Calculated properties

Compound  Space group  Functional  Result
Tm2GeO5  Pnma  HSE06  unit-cell volume 400.0 Å³; number of atoms in the cell 32
Pb$_{5}$C$_{2}$Ge$_{3}$  I-4m2, no. 119  PBEsol  unit cell volume 516.9 Å³; number of formula units Z 2